Simulation summary

Within r2SCAN+rVV10, PtCr$_{2}$O$_{8}$ (C2/m, #12) is found to have an isochoric specific heat at 298 K of 0.446 J/(g K).
K$_{5}$AgBi$_{2}$ (R$\bar{3}$m, #166) was studied in r2SCAN+rVV10, where its isochoric specific heat at 298 K equals 0.272 J/(g K).
InVO(PO$_{4}$) (P$\bar{1}$, #2) was studied in r2SCAN+U, where its isochoric specific heat at 298 K equals 0.494 J/(g K).
Within r²SCAN, reedmergnerite (NaSi$_{3}$BO$_{8}$) is found to have an isochoric specific heat at 298 K of 0.782 J/(g K).
SrSbF5 (P21/c) was studied in r²SCAN, where its isochoric specific heat at 298 K equals 0.505 J/(g K).
Bi$_{2}$FeTiO$_{6}$ (P1, #1) was studied in r2SCAN+U, where its isochoric specific heat at 298 K equals 0.331 J/(g K).
AgScS$_{2}$ (P$\bar{3}$m1, #164) was studied in r²SCAN, where its isochoric specific heat at 298 K equals 0.426 J/(g K).
Li$_{2}$CrVO$_{4}$ (C2/m, #12) was studied in r2SCAN+U, where its isochoric specific heat at 298 K equals 0.822 J/(g K).
Within r²SCAN, Ca2MgMnSe4 (P2/m) is found to have an isochoric specific heat at 298 K of 0.401 J/(g K).
Within r²SCAN, MgRh$_{2}$SnO$_{6}$ (R3, #146) is found to have an isochoric specific heat at 298 K of 0.409 J/(g K).
Within r2SCAN+U, TiNb$_{3}$O$_{6}$ (R$\bar{3}$, #148) is found to have an isochoric specific heat at 298 K of 0.449 J/(g K).
Within r2SCAN+rVV10, KNdSiS4 (P21) is found to have an isochoric specific heat at 298 K of 0.454 J/(g K).
Within r²SCAN, Er$_{2}$SiO$_{4}$Se (Pbcm, #57) is found to have an isochoric specific heat at 298 K of 0.297 J/(g K).
Within r2SCAN+rVV10, NaNdSe2 (R-3m) is found to have an isochoric specific heat at 298 K of 0.297 J/(g K).
LaZnPO (R$\bar{3}$m, #166) was studied in r²SCAN, where its isochoric specific heat at 298 K equals 0.356 J/(g K).
Within r²SCAN, Zn$_{2}$SiS$_{4}$ (I$\bar{4}$2m, #121) is found to have an isochoric specific heat at 298 K of 0.524 J/(g K).
α-cristobalite GeO2 (P41212) was studied in r²SCAN, where its isochoric specific heat at 298 K equals 0.498 J/(g K).
Within r2SCAN+U, braunite Mn$_{7}$SiO$_{12}$ is found to have an isochoric specific heat at 298 K of 0.612 J/(g K).
Sr$_{2}$Al$_{2}$SiO$_{7}$ (P2$_{1}$, #4) was studied in r²SCAN, where its isochoric specific heat at 298 K equals 0.563 J/(g K).
Within r2SCAN+U, Ce$_{2}$SiO$_{4}$Te (Pbcm, #57) is found to have an isochoric specific heat at 298 K of 0.310 J/(g K).
SrSnGeO$_{5}$ (C2/c, #15) was studied in r²SCAN, where its isochoric specific heat at 298 K equals 0.421 J/(g K).
Mg$_{2}$GeO$_{4}$ (magnesium orthogermanate) (Fd$\bar{3}$m, #227) was studied in r²SCAN, where its isochoric specific heat at 298 K equals 0.664 J/(g K).
Am4OBr6 (P63mc) was studied in r2SCAN+rVV10, where its isochoric specific heat at 298 K equals 0.181 J/(g K).
Within r²SCAN, ZrOS (zirconium oxysulfide) (P2$_{1}$3, #198) is found to have an isochoric specific heat at 298 K of 0.442 J/(g K).
Within r2SCAN+rVV10, SrPS4 (P-1) is found to have an isochoric specific heat at 298 K of 0.523 J/(g K).
Within r²SCAN, boric oxide-I is found to have an isochoric specific heat at 298 K of 0.886 J/(g K).
Within r²SCAN, half-Heusler titanium nickel tin is found to have an isochoric specific heat at 298 K of 0.306 J/(g K).
Al$_{2}$CO (aluminum monoxycarbide) (I$\bar{4}$2d, #122) was studied in r²SCAN, where its isochoric specific heat at 298 K equals 0.799 J/(g K).
K$_{2}$Sb(CO$_{3}$)(PO$_{4}$) (P2$_{1}$/m, #11) was studied in r²SCAN, where its isochoric specific heat at 298 K equals 0.585 J/(g K).
KCa$_{12}$Si$_{4}$O$_{18}$(SO$_{4}$)$_{2}$F (R$\bar{3}$m, #166) was studied in r²SCAN, where its isochoric specific heat at 298 K equals 0.731 J/(g K).
Within r²SCAN, beta-PrZnPO is found to have an isochoric specific heat at 298 K of 0.349 J/(g K).
rock-salt BaS (Fm-3m) was studied in r2SCAN+rVV10, where its isochoric specific heat at 298 K equals 0.283 J/(g K).